Simulation summary

ZnTa2O6 (space group P42/mnm) by r²SCAN → fixed-lattice el-ph contribution to dE_g/dT at 300 K -0.42 meV/K, explicit (electron-phonon) part of the zero-point shift of Eg -471 meV, vibrational correction to the static bandgap at 300 K without lattice expansion -510 meV
chalcopyrite As2SnZn by r²SCAN → rate of change of band-gap energy with temperature at 300 K -0.27 meV/K, zero-point renormalization of the band gap -40 meV, total bandgap shift (zero-point + thermal) at 300 K -96 meV, ΔEg (0 K → 300 K) -56 meV, mean optical dielectric constant 13.70; vs measured: electronic permittivity = 13 (in the basal plane)
AlB6O18Sr6Y (space group No. 148) by r²SCAN → rate of change of band-gap energy with temperature at 300 K -1.60 meV/K, zero-point renormalization of the band gap -896 meV, total bandgap shift (zero-point + thermal) at 300 K -1190 meV, ΔEg (0 K → 300 K) -294 meV, mean optical dielectric constant 3.00
trirutile MgO6Ta2 by r²SCAN → thermal expansion contribution to the band gap temperature coefficient at 300 K -0.05 meV/K, implicit (lattice dilation) part of the zero-point bandgap correction -22 meV, thermal expansion (TE) correction to the static-lattice bandgap at 300 K -29 meV
Li2NbO6Ta (space group No. 146) by r²SCAN → fixed-lattice el-ph contribution to dE_g/dT at 300 K -0.94 meV/K, explicit (electron-phonon) part of the zero-point shift of Eg -659 meV, vibrational correction to the static bandgap at 300 K without lattice expansion -819 meV
Cu3TaTe4 (space group P-43m) by r²SCAN → fixed-lattice el-ph contribution to dE_g/dT at 300 K -0.25 meV/K, explicit (electron-phonon) part of the zero-point shift of Eg -21 meV, vibrational correction to the static bandgap at 300 K without lattice expansion -81 meV